Q: What does EAM (force field) give for FePt₄Co₂Ni in P4̄m2, #115?
A: The volume of the conventional unit cell (8 atoms) is 102.4 Å³.

Task: estimate the PET-MAD-S 1.6 (machine-learned potential) result for Ba₃STe₂ in I4/mmm, #139.
Answer: volume of the unit cell (Z = 2) 480.7 Å³

Q: What does DFT-HSE06 give for LaBiO3 in Pnma?
A: The unit-cell volume (Z = 4) is 328.6 Å³ and the volume per atom is 16.43 Å³.

Q: What does SCAN+rVV10 give for Sn₇SiC₄ in P3m1, #156?
A: The unit-cell volume (12 atoms) is 252.7 Å³.

Q: What does DFT-HSE06 give for Nb8Hf in I4/mmm?
A: The conventional cell volume (18 atoms) is 330.7 Å³.

Q: What does DFT-r2SCAN give for SrNiUS₄ in P2₁/m, #11?
A: The cell volume is 295.8 Å³ and the number of formula units Z is 2.

Task: estimate the DFT (LDA) result for SnSiO₄ in P2₁/c, #14.
Answer: unit cell volume (12 atoms) 116.4 Å³

Q: What does AM05 give for Ca₂PdPtH₈ in C2/m, #12?
A: The unit cell volume (24 atoms) is 251.0 Å³.

Task: estimate the DFT-r2SCAN result for Zr₃RhCu₂ in Cmmm, #65.
Answer: cell volume 208.8 Å³ and number of formula units Z 2

Task: estimate the DFT-HSE06 result for Cd₂SiGeO₆ in R3, #146.
Answer: cell volume V (hexagonal axes) 326.0 Å³, number of formula units Z 3 and volume per atom 10.87 Å³

Q: What does r2SCAN+rVV10 give for TlSr₂PuBr₈ in P2/m, #10?
A: The unit cell volume is 447.0 Å³ and the number of atoms in the cell is 12.

Q: What does GAM give for Sr₂Ru₄Ge₂AsP in Amm2, #38?
A: The unit cell volume (20 atoms) is 383.0 Å³ and the volume per atom is 19.15 Å³.

Task: estimate the DFT-r2SCAN result for LaTiN2 in P4/nmm.
Answer: cell volume 114.9 Å³ and number of atoms in the cell 8

Task: estimate the MACE-MPA-0 (machine-learned potential) result for Ti₅In₄ in I4/mmm, #139.
Answer: unit cell volume 348.3 Å³ and number of atoms in the cell 18

Task: estimate the r2SCAN+rVV10 result for TiTeSe in Cm, #8.
Answer: conventional cell volume (18 atoms) 451.4 Å³

Task: estimate the GFN1-xTB (tight binding) result for B6As5Sb in Pm.
Answer: cell volume (Z = 1) 162.9 Å³